Calculated properties

With AM05, we obtain for Ca3SiO in Pm-3m a volume of the conventional unit cell (5 atoms) of 101.9 Å³.
With GGA-PBE, we obtain for HgMgTe2 in P63mc a conventional cell volume of 285.1 Å³ and a number of formula units Z of 2.
With r2SCAN+D4, we obtain for Zn2VN3 in Cmc21 a unit cell volume (Z = 4) of 272.2 Å³.
Calculations on Ti3MoGe2 in P-3m1 with r²SCAN yield a cell volume (Z = 1) of 92.09 Å³.
With r²SCAN, we obtain for K2SrSb2O7 in C2/c a cell volume (48 atoms) of 816.5 Å³.
With HSE, we obtain for KTaO3 in R-3 a unit cell volume (hexagonal axes, 30 atoms) of 460.2 Å³.
With r2SCAN+rVV10, we obtain for HfSnO4 in I41/a a cell volume of 269.3 Å³, a number of atoms in the cell of 24 and a volume per atom of 11.22 Å³.
Calculations on LiSbS2 in Pnma with r2SCAN+D4 yield a cell volume V (16 atoms) of 351.5 Å³.
Calculations on YTaO4 in P-4m2 with DFT-LDA yield a unit cell volume (6 atoms) of 65.81 Å³.
With MACE-MPA-0+D3(BJ) (machine-learned potential), we obtain for LuSi2NbO8 in I-4m2 a unit cell volume (24 atoms) of 263.8 Å³ and a volume per atom of 10.99 Å³.
Calculations on ZnGaSnBi2Sb in Imm2 with HSE yield a unit cell volume (12 atoms) of 394.6 Å³ and a volume per atom of 32.88 Å³.
Calculations on RbTbSe2 in R-3m with DFT-LDA yield a volume of the conventional unit cell (hexagonal axes) of 343.2 Å³ and a number of formula units Z of 3.
Calculations on Mg4Pd5Au in P4/mmm with r²SCAN yield a cell volume (10 atoms) of 158.0 Å³ and a volume per atom of 15.80 Å³.
With GGA-PBEsol, we obtain for HfZrZn in I4mm a conventional cell volume of 116.2 Å³ and a number of formula units Z of 2.
Calculations on ScWF6 in R-3 with r2SCAN+U yield a unit cell volume (hexagonal axes) of 360.2 Å³ and a number of atoms in the cell of 24.
With r²SCAN, we obtain for La5Ag4Si in P4/mmm a volume of the unit cell (10 atoms) of 273.4 Å³ and a volume per atom of 27.34 Å³.